Simulation summary

According to HSE06, Al3BN4 (#215) (+1% (110) biaxial strain, out-of-plane dimension fixed) has a calculated direct gap E_g,dir of 4.544 eV.